Calculated properties

RuCrSr2O6 in P4/mcc was studied in r²SCAN+U, where its net magnetic moment equals 0.00 μB per formula unit.